DFT results

Task: estimate the r²SCAN result for the Nb-Pt-Al compound NbPtAl (space group P6$_{3}$/mmc).
Answer: 400–700 nm absorption cross section per volume of a sphere in water in the small-particle limit 14 μm²/μm³ and 700–1350 nm absorption cross section per volume of a sphere in water in the small-particle limit 4.0 μm²/μm³

Q: What does r2SCAN+rVV10 give for La4IrTe2S (space group P2/m)?
A: The 400–700 nm absorption cross section per volume of a sphere in water in the small-particle limit is 9.2 μm²/μm³ and the 700–1350 nm absorption cross section per volume of a sphere in water in the small-particle limit is 11 μm²/μm³.

Task: estimate the r2SCAN+rVV10 result for Ag$_{3}$TeS$_{4}$ (space group I$\bar{4}$2m).
Answer: 400–700 nm absorption cross section per volume of a sphere in water in the small-particle limit 14 μm²/μm³ and 700–1350 nm absorption cross section per volume of a sphere in water in the small-particle limit 3.2 μm²/μm³

Task: estimate the r²SCAN result for the Hf-Ta compound HfTa$_{2}$ (space group P6$_{3}$/mmc).
Answer: 400–700 nm absorption cross section per volume of a sphere in water in the small-particle limit 10 μm²/μm³ and 700–1350 nm absorption cross section per volume of a sphere in water in the small-particle limit 4.6 μm²/μm³